DFT results

When PdSrGeN (space group P4/nmm) is calculated with r2SCAN, the SC gap is 0.037 meV, the London penetration length is 68 nm, the SC coherence length (ξ) is 2400 nm, the electronic heat capacity coefficient renormalised by electron-phonon coupling is 3.0 mJ/(K² mol of formula units), the N(EF) for both spins is 0.23 per eV per atom and the Drude plasma frequency is 3.4 eV.